Computed values

BaTe2 (No. 62); r²SCAN+rVV10; compression modulus: 37 GPa
K2SbBr5 (C2); MACE-MPA-0 (machine-learned potential); Hill shear modulus: 2.96 GPa; modulus of elasticity (Hill average): 7.98 GPa; Hill-averaged Poisson ratio: 0.350; v_L (polycrystal): 2.159 km/s; polycrystalline transverse sound velocity: 1.036 km/s; elastic Debye temperature θ_D: 97.36 K
BaIrAgGe (P4/nmm); DFT-r2SCAN; plasma frequency: 3.50 eV; √⟨v_F²⟩: 5.16 ×10⁵ m/s; interconnect figure of merit ρλ: 23.5 ×10⁻¹⁶ Ω m²; minimum unscreened plasma frequency: 2.37 eV; maximum plasma frequency: 3.94 eV; resistivity × MFP along the best axis: 20.0 ×10⁻¹⁶ Ω m²
Cr2SnSe5 (No. 36); r²SCAN+rVV10; ρ: 5.70 g/cm³; energy above the convex hull of competing phases: 8 meV per atom; cohesive energy per atom: 3.74 eV per atom
YTi2Co3 (No. 123), at the lattice parameters of YHf2Co3; MS2; near-E_F spin polarization: 47.74 %; largest on-site spin moment: 1.315 μ_B
Sr2SnGe2 (No. 127); DFT-r2SCAN; modulus of elasticity in shear: 27.5 GPa; elastic modulus: 68.1 GPa; Poisson's ratio σ: 0.24; ρ: 5.25 g/cm³; bulk modulus of elasticity: 43.0 GPa; A^U: 0.74
K2AgTaTe4 (No. 70); r²SCAN+rVV10; n(K 3p) per atom summed over filled states: 6.0; centroid of the occupied K 3p PDOS (E_VBM = 0): -14.12 eV; n(Ag 4d) per atom summed over filled states: 9.8; centroid of the occupied Ag 4d PDOS (E_VBM = 0): -4.13 eV; n(Ta 5d) per atom summed over filled states: 3.9; centroid of the occupied Ta 5d PDOS (E_VBM = 0): -2.22 eV
Pt5Ni4Cu (No. 123), Ga dopant on a Pt site (site 1 of 3), 10% Ga doping; PBEsol+DMFT; highest long-lived on-site d-electron moment in the paramagnetic (PM) phase: 0.364 μ_B; largest instantaneous d-shell moment m_inst: 1.065 μ_B
(0001) Y4AlN3 surface (No. 194), Al termination above Y and, on the other side, Y termination above N; DFT-r2SCAN; mean surface excess energy per unit area: 1.63 J m⁻²; isotropic part of the mean tensile surface stress: 1.8 N/m
K3Y(BO3)2 (No. 164); DFT-HSE06; calculated minimum direct energy gap: 4.60 eV; calculated band gap including spin-orbit coupling: 4.60 eV
NiPS3 (No. 148), neutral S vacancy, S-rich limit; r²SCAN+rVV10; ΔE_f without atomic relaxation: 1.96 eV; change in net magnetic moment: 0.0 μ_B
Sm2O2Te (No. 139); DFT-r2SCAN; n(Sm 5d) per atom summed over filled states: 1.4; centroid of the occupied Sm 5d PDOS (E_VBM = 0): -3.79 eV; n(O 2p) per atom summed over filled states: 4.8; centroid of the occupied O 2p PDOS (E_VBM = 0): -3.74 eV; n(Te 5s) per atom summed over filled states: 1.7; centroid of the occupied Te 5s PDOS (E_VBM = 0): -10.32 eV
Nd2O2Se (No. 164), spin-unpolarized; DFT-r2SCAN; formation enthalpy: -3.30 eV per atom
Y2NbC2 (C2/c); DFT-r2SCAN; calculated band gap: 0.00 eV
Sr3CaPd (C2/m); DFT-r2SCAN (remark: metallic, and in good metals electrons carry most of the heat); K/μ: 1.73; longitudinal sound velocity v_L: 3.20 km/s; transverse speed of sound: 1.83 km/s; average sound velocity: 2.03 km/s; Debye temp.: 172 K; amorphous limit of the lattice thermal conductivity: 0.31 W m⁻¹ K⁻¹
D022 VAl3 (No. 139); PET-OMat-S (machine-learned potential) (remark: without LO-TO splitting); highest phonon wavenumber at q = 0 (without LO–TO splitting): 384 cm-1